{"formula": "tetragonal MgTaRh2 intermetallic", "sg": "P4/mmm, #123", "xc": "PET-OMAD-S (machine-learned potential)", "volume of the unit cell [Å³]": 61.01, "number of atoms in the cell": 4, "volume per atom [Å³]": 15.25}